Calculated properties

Formula  Space group  Method  Result
Eu2IP  #166  r2SCAN+rVV10  centroid of the occupied I 5p PDOS (EF = 0) -5.15 eV
AsCHfTi  #187  r2SCAN  centroid of the occupied As 4s PDOS (EF = 0) -11.18 eV; 4p orbital population per As atom (occupied states) 3.7; centroid of the occupied As 4p PDOS (EF = 0) -3.21 eV
BiPSi  #156  r2SCAN+rVV10  centroid of the occupied P 3p PDOS (EF = 0) -3.82 eV
PdSiTe4  #12  r2SCAN+rVV10  centroid of the occupied Te 5p PDOS (EF = 0) -3.19 eV
CuKPuS2Se  #11  r2SCAN+rVV10  centroid of the occupied Pu 5f PDOS (EF = 0) -1.63 eV; 4p orbital population per Se atom (occupied states) 4.7; centroid of the occupied Se 4p PDOS (EF = 0) -2.85 eV; 3p orbital population per S atom (occupied states) 4.6; centroid of the occupied S 3p PDOS (EF = 0) -2.93 eV
As3La4  #220  r2SCAN+rVV10  centroid of the occupied As 4p PDOS (EF = 0) -2.73 eV
As3Cu2Ge2P  #5  r2SCAN  centroid of the occupied As 4s PDOS (EF = 0) -10.96 eV; 4p orbital population per As atom (occupied states) 3.6; centroid of the occupied As 4p PDOS (EF = 0) -3.16 eV; 3p orbital population per P atom (occupied states) 3.8; centroid of the occupied P 3p PDOS (EF = 0) -3.47 eV
AsH2PuRu  #63  r2SCAN  centroid of the occupied As 4s PDOS (EF = 0) -11.87 eV; 4p orbital population per As atom (occupied states) 3.3; centroid of the occupied As 4p PDOS (EF = 0) -4.04 eV; 1s orbital population per H atom (occupied states) 1.0; centroid of the occupied H 1s PDOS (EF = 0) -5.89 eV
AgIn2Te4  #82  r2SCAN+rVV10  centroid of the occupied Te 5s PDOS (EF = 0) -10.73 eV; 5p orbital population per Te atom (occupied states) 4.3; centroid of the occupied Te 5p PDOS (EF = 0) -2.13 eV
super-Cmcm InSb  -  r2SCAN+rVV10  centroid of the occupied Sb 5p PDOS (EF = 0) -2.94 eV
CGaYb3  #221  r2SCAN  centroid of the occupied Ga 4p PDOS (EF = 0) -1.00 eV; 2p orbital population per C atom (occupied states) 3.2; centroid of the occupied C 2p PDOS (EF = 0) -1.85 eV
Bi5GaPd4  #12  r2SCAN  centroid of the occupied Bi 6s PDOS (EF = 0) -10.92 eV; 6p orbital population per Bi atom (occupied states) 3.1; centroid of the occupied Bi 6p PDOS (EF = 0) -3.00 eV
BaIn2Sb  #99  r2SCAN+rVV10  centroid of the occupied Sb 5s PDOS (EF = 0) -9.21 eV; 5p orbital population per Sb atom (occupied states) 4.0; centroid of the occupied Sb 5p PDOS (EF = 0) -2.50 eV
IrLa4PTe2  #10  r2SCAN+rVV10  centroid of the occupied P 3p PDOS (EF = 0) -2.57 eV; 5s orbital population per Te atom (occupied states) 1.6; centroid of the occupied Te 5s PDOS (EF = 0) -11.64 eV; 5p orbital population per Te atom (occupied states) 4.5; centroid of the occupied Te 5p PDOS (EF = 0) -3.30 eV
GdTe  Fm-3m  r2SCAN+rVV10  centroid of the occupied Te 5p PDOS (EF = 0) -4.43 eV
CCoSiTh  #129  r2SCAN  centroid of the occupied Si 3p PDOS (EF = 0) -3.99 eV; 2p orbital population per C atom (occupied states) 3.2; centroid of the occupied C 2p PDOS (EF = 0) -2.55 eV
YCo2As2  P4/nmm  r2SCAN  centroid of the occupied As 4p PDOS (EF = 0) -4.54 eV
BaLa2Te3  #71  r2SCAN+rVV10  centroid of the occupied Te 5s PDOS (EF = 0) -12.00 eV; 5p orbital population per Te atom (occupied states) 4.7; centroid of the occupied Te 5p PDOS (EF = 0) -3.76 eV
CCrSi2TcY2  #8  r2SCAN  centroid of the occupied Si 3p PDOS (EF = 0) -3.12 eV; 2p orbital population per C atom (occupied states) 3.2; centroid of the occupied C 2p PDOS (EF = 0) -3.57 eV
Cu3SbS4  P-43m  r2SCAN  centroid of the occupied S 3p PDOS (EF = 0) -4.30 eV
KBi2Cl8  Cmmm  r2SCAN+rVV10  centroid of the occupied Cl 3p PDOS (EF = 0) -2.67 eV
BiP3Se2Y6  #12  r2SCAN  centroid of the occupied P 3p PDOS (EF = 0) -3.32 eV; 4p orbital population per Se atom (occupied states) 4.7; centroid of the occupied Se 4p PDOS (EF = 0) -4.52 eV
Al2CGe2Y2  #139  r2SCAN  centroid of the occupied Ge 4p PDOS (EF = 0) -2.44 eV; 2p orbital population per C atom (occupied states) 3.7; centroid of the occupied C 2p PDOS (EF = 0) -3.95 eV
As4Ba2Sn2Sr  #12  r2SCAN+rVV10  centroid of the occupied As 4s PDOS (EF = 0) -10.81 eV; 4p orbital population per As atom (occupied states) 4.2; centroid of the occupied As 4p PDOS (EF = 0) -2.81 eV
HfZrCSe  P-6m2  r2SCAN  centroid of the occupied Se 4p PDOS (EF = 0) -4.93 eV
AgK3S6U2  #12  r2SCAN+rVV10  centroid of the occupied U 5f PDOS (EF = 0) -1.19 eV; 3p orbital population per S atom (occupied states) 4.7; centroid of the occupied S 3p PDOS (EF = 0) -3.24 eV
ThAsSe  P4/nmm  r2SCAN  centroid of the occupied As 4p PDOS (EF = 0) -3.39 eV; 4p orbital population per Se atom (occupied states) 4.5; centroid of the occupied Se 4p PDOS (EF = 0) -4.26 eV
C2PSiZr4  #187  r2SCAN  centroid of the occupied P 3p PDOS (EF = 0) -3.07 eV
GeLa6P2Se3  #12  r2SCAN+rVV10  centroid of the occupied Ge 4p PDOS (EF = 0) -1.28 eV; 3p orbital population per P atom (occupied states) 3.8; centroid of the occupied P 3p PDOS (EF = 0) -2.54 eV; 4p orbital population per Se atom (occupied states) 4.5; centroid of the occupied Se 4p PDOS (EF = 0) -4.02 eV
As3La6SbTe2  #12  r2SCAN+rVV10  centroid of the occupied Sb 5p PDOS (EF = 0) -2.10 eV; 4s orbital population per As atom (occupied states) 1.5; centroid of the occupied As 4s PDOS (EF = 0) -10.50 eV; 4p orbital population per As atom (occupied states) 3.8; centroid of the occupied As 4p PDOS (EF = 0) -2.53 eV; 5s orbital population per Te atom (occupied states) 1.6
Bi4SY5  #87  r2SCAN+rVV10  centroid of the occupied S 3p PDOS (EF = 0) -4.94 eV
As2La4Sb  #63  r2SCAN+rVV10  centroid of the occupied Sb 5p PDOS (EF = 0) -2.42 eV; 4s orbital population per As atom (occupied states) 1.4; centroid of the occupied As 4s PDOS (EF = 0) -10.49 eV; 4p orbital population per As atom (occupied states) 3.7; centroid of the occupied As 4p PDOS (EF = 0) -2.61 eV